Computed values

HSE predicts that Be2Mg2STe3 (space group Pmm2) has a unit cell volume of 200.1 Å³ and a number of formula units Z of 1.

r²SCAN predicts that CaAl2S4 (calcium thioaluminate) (space group P2/c) has a volume of the conventional unit cell of 283.6 Å³, a number of atoms in the cell of 14 and a volume per atom of 20.26 Å³.

r²SCAN predicts that thorium copper germanide (ThCuGe) (space group P63/mmc) has a cell volume V (6 atoms) of 125.2 Å³.

GGA-PBEsol predicts that BaSr2Pb3Se5S (space group P1) has a cell volume of 355.4 Å³, a number of atoms in the cell of 12 and a volume per atom of 29.62 Å³.

r²SCAN predicts that NaLuF4 (sodium lutetium tetrafluoride) (space group P4/mmm) has a unit cell volume (6 atoms) of 75.78 Å³ and a volume per atom of 12.63 Å³.

rVV10 predicts that C4H9As7 (space group P21/m) has a volume of the conventional unit cell (40 atoms) of 627.4 Å³.

HSE06+D3 gives cadmium beryllium telluride (CdBeTe2) (space group I-42d) a unit-cell volume (16 atoms) of 425.0 Å³ and a volume per atom of 26.56 Å³.

r²SCAN gives Pd3Bi (space group Pm-3m) a volume of the unit cell of 69.08 Å³ and a number of formula units Z of 1.

r²SCAN predicts that 8H hexagonal perovskite LiBa4Ta3O12 has a cell volume V of 557.2 Å³ and a number of formula units Z of 2.

optB88-vdW gives Y3AlN4 (space group Cm) a unit cell volume of 254.8 Å³ and a number of formula units Z of 2.

r2SCAN+U gives magnesium iron scandium oxide (MgFeScO4) (space group Imma) a cell volume V of 311.9 Å³ and a number of formula units Z of 4.

r2SCAN-L predicts that intermetallic NbAl (space group Cmcm) has a unit-cell volume (Z = 4) of 134.4 Å³.